First-principles data

1. MoSnF₆ [C2/m]: r2SCAN+U and HSE06 (remark: has imaginary modes) static dielectric constant κ 17.2
2. CrMnY₂O₆ [P2₁/c]: r2SCAN+U rms vibrational amplitude of Cr in the a direction at 298 K 0.054 Å, rms vibrational amplitude of Cr in the b direction at 298 K 0.055 Å, √⟨u_c²⟩ of Cr at 298 K 0.056 Å, rms vibrational amplitude of O in the a direction at 298 K 0.075 Å, rms vibrational amplitude of O in the b direction at 298 K 0.072 Å, √⟨u_c²⟩ of O at 298 K 0.073 Å